Computed values

crystal, symmetry, functional, width of the hyperbolic range of photon energy [eV], chroma C*, lightness L*, redness a*, yellowness b*, least plasma energy over polarisations [eV]
La3Mg2P2Se2, R-3m, r²SCAN+rVV10, 0.28, 9, 48, -7, -6, 0.85
hexagonal Si2V, -, r2SCAN, 0.00, 5, 76, 0.00, 5, 2.38